First-principles data

trigonal Sc₃Cr₂O₃Cl₉ (P-3, no. 147)
functional: r2SCAN+rVV10
unit cell volume (34 atoms): 651.4 Å³

trigonal LiSr₆Y₂O₉ (P-31m, no. 162)
functional: r²SCAN
cell volume V (18 atoms): 281.0 Å³

orthorhombic GaSbS (Pnma, no. 62)
functional: r2SCAN+rVV10
unit-cell volume: 295.9 Å³
number of formula units Z: 4
volume per atom: 24.66 Å³

trigonal Ca₆SO₂Cl₆ (P-31m, no. 162)
functional: r2SCAN+D3(BJ)
unit-cell volume (Z = 1): 336.2 Å³

trigonal TeSbI (P3m1, no. 156)
functional: rVV10
unit cell volume: 111.8 Å³
number of formula units Z: 1
volume per atom: 37.26 Å³

rock-salt vanadium nitride
functional: GFN1-xTB (tight binding)
unit-cell volume: 66.16 Å³
number of formula units Z: 4

Zr6ON2 (P-31m)
functional: r²SCAN
unit cell volume: 143.8 Å³
number of atoms in the cell: 9

orthorhombic AgCuNiSn (Ama2, no. 40)
functional: r²SCAN
volume of the unit cell: 240.8 Å³
number of formula units Z: 4
volume per atom: 15.05 Å³

monoclinic Li₂NiTiO₄ (P2/m, no. 10)
functional: r2SCAN+U
unit cell volume: 71.76 Å³
number of atoms in the cell: 8

trigonal BAlAsSb (P3m1, no. 156)
functional: PET-MAD-S 1.6 (machine-learned potential)
unit cell volume (Z = 1): 82.89 Å³
volume per atom: 20.72 Å³

monoclinic Mo₂CrPd₈ (C2/m, no. 12)
functional: r²SCAN
volume of the conventional unit cell: 327.8 Å³
number of formula units Z: 2

orthorhombic MnMoBO₄ (Pnma, no. 62)
functional: r2SCAN+U
volume of the unit cell (28 atoms): 294.3 Å³